Compound & Symmetry & System & Method & δ_IS (Np, rel. to NpAl₂) [mm/s] \\
\hline
Na2NpO4 & Pbam & 237Np Mössbauer spectrum & r²SCAN & -55 \\